We ran r2SCAN+U on Rb5Np2F12 (P-1) and found that its computed electronic band gap is 0.0 eV.
We ran HSEsol on TiW2CN2 (Cm) and found that its computed electronic band gap is 0.0 eV.
We ran DSH on RbAgF6 (R-3m) (at p = 1.5 GPa) and found that its computed electronic band gap is 6.5 eV.
We ran PBEsol+DMFT on Ir2MnTe6 (C2/m) and found that its computed electronic band gap is 0.0 eV.